Calculated properties

crystal  symmetry  theory  result
ordered GeSe<sub>0.75</sub>S<sub>0.25</sub>  No. 31  DFT (r2SCAN)  volume of the conventional unit cell 369.3 Å³; number of atoms in the cell 16
V3Ni2GeSi4  Amm2  DFT-PBEsol  volume of the conventional unit cell (20 atoms) 248.0 Å³
KAg<sub>2</sub>GeTe<sub>4</sub>  No. 121  DFT (r2SCAN)  volume of the conventional unit cell 511.7 Å³; number of atoms in the cell 16
Ba<sub>2</sub>ScO<sub>3</sub>Cl  No. 129  MACE-MPA-0 (machine-learned potential)  volume of the conventional unit cell 274.3 Å³; number of atoms in the cell 14
Zr2NI2  P-3m1  rev-vdW-DF2  volume of the conventional unit cell 111.4 Å³; number of atoms in the cell 5
GeMnFe<sub>3</sub>O<sub>7</sub>  No. 173  PBE+U  volume of the conventional unit cell (24 atoms) 278.4 Å³
theta-Al<sub>2</sub>Cu  No. 140  MACE-MPA-0 (machine-learned potential)  volume of the conventional unit cell (Z = 4) 179.0 Å³
tetragonal lead(II) oxide  -  rev-vdW-DF2  volume of the conventional unit cell (4 atoms) 81.94 Å³
Cu<sub>2</sub>PbGeS<sub>4</sub>  No. 82  PET-MAD-S 1.6 (machine-learned potential)  volume of the conventional unit cell 347.6 Å³; number of formula units Z 2; volume per atom 21.73 Å³
SrLiZn<sub>2</sub>Ga  No. 44  OFR2  volume of the conventional unit cell (Z = 2) 205.5 Å³
In<sub>2</sub>TeS<sub>4</sub>  No. 12  r2SCAN+D3(BJ)-ATM+SOC  volume of the conventional unit cell 368.4 Å³; number of atoms in the cell 14
Cd<sub>2</sub>STe  No. 166  DFT-PBEsol  volume of the conventional unit cell (hexagonal axes) 280.1 Å³; number of formula units Z 3
HfTiSn<sub>2</sub>O<sub>8</sub>  No. 156  MACE-MPA-0 (machine-learned potential)  volume of the conventional unit cell 345.5 Å³; number of formula units Z 1; volume per atom 28.79 Å³
Sr<sub>2</sub>IrO<sub>5</sub>  No. 62  DFT (r2SCAN)  volume of the conventional unit cell (32 atoms) 433.0 Å³
CuIn<sub>2</sub>  No. 70  DFT (r2SCAN)  volume of the conventional unit cell 946.1 Å³; number of atoms in the cell 48
BaPt<sub>2</sub>P  No. 141  DFT-PBEsol  volume of the conventional unit cell (16 atoms) 410.8 Å³